Computed values

formula	space group	case	theory	result	measured
K₂CuF₄	Cmce	-	r2SCAN+U	NN Cu–F separation 1.90 Å; NN K–F separation 2.60 Å	-
V5W4Mo	P4/mmm	-	r2SCAN	R(450 nm) 56 %; R(550 nm) 56 %; R(633 nm) 57 %; R(650 nm) 57 %	-
TiCuGa	Immm	-	r2SCAN	modulus of the copper nuclear quadrupole coupling e²Qq/h 11.3 MHz; highest Cu NQR frequency 6.49 MHz; electric field gradient Vzz at Ga 7.53 ×10²¹ V/m²; asymmetry parameter of the electric field gradient at Ga 0.54; modulus of the gallium nuclear quadrupole coupling e²Qq/h 31.1 MHz; highest Ga NQR frequency 16.3 MHz	-
1T-PtS₂	-	-	r2SCAN+D3(BJ)	density ρ 7.757 g cm⁻³; mean NN distance 2.387 Å; a-axis length 3.552 Å; lattice parameter c 5.079 Å; avg. NN distance at the Pt site (6 neighbors) 2.387 Å	density = 7.66 g/cm³ (298 K), a = 3.54, c = 5.02 Å (CdI2 type (C6))
Sc₂CrF₈	C2/m	-	r2SCAN+U	effective density of states in the valence band at 300 K 3.2e+20 cm⁻³; separation of the two highest valence bands in the VBM spin channel 0.92 eV	-
Ba₃YPd₂O₉	P3̄m1	-	r2SCAN	electric field gradient Vzz at Y -0.65 ×10²¹ V/m²; asymmetry parameter of the electric field gradient at Y 0.00	-
CaCo₂As₂(103) slab	I4/mmm	terminated by Co over As	r2SCAN	surface formation energy 0.80 J m-2	-
C12H17ClN4O	P-1	-	r2SCAN+rVV10 shifted to the HSE06 gap	refractive index n (λ → ∞) 1.75; ion-clamped dielectric constant 3.06; real part of the complex refractive index at 589 nm 1.80; long-wavelength birefringence 0.317; birefringence at 589 nm 0.381; Abbe number 20	-
TaCo₃Ga₂(112̄0) slab	P3̄m1	-	PBEsol	WF 4.78 eV	-
Au4Sb2O5	Pnna	-	r2SCAN	bulk modulus B 46 GPa	-
NaSr3NbO6	R-3c	at 600 K	r2SCAN	100 × F_cubic/F_harmonic at classical thermal displacements 23; four-phonon percentage of the total scattering rate of heat-carrying phonons 12; percentage contribution of tunneling to thermal conductivity 28	-
PdGeSe₃	C2/m	-	r2SCAN+rVV10	a-axis length 14.76 Å; b-axis lattice constant 3.635 Å; lattice parameter c 9.469 Å	-
Ca₄PdAl₃	Pmm2	-	r2SCAN	NN Pd–Al separation 2.52 Å; shortest Al–Al bond length 2.68 Å; NN Ca–Pd separation 3.03 Å; NN Ca–Al separation 3.10 Å	-
IrNiCu	I4mm	-	SevenNet-0 (machine-learned potential)	lowest zone-center optical phonon frequency (negative if imaginary) 120.8 cm⁻¹	-
Tl3UNp2Te6	C2/m	-	r2SCAN+rVV10	magnetic moment at the U site 2.73 μB; magnetic moment at the Np site 3.87 μB	-
NiTiSnSe3	P21/m	-	r2SCAN+rVV10	modulus of the titanium nuclear quadrupole coupling e²Qq/h 12.0 MHz; highest Ti NQR frequency 2.56 MHz; electric field gradient Vzz at Sn -12.8 ×10²¹ V/m²; asymmetry parameter of the electric field gradient at Sn 0.77	-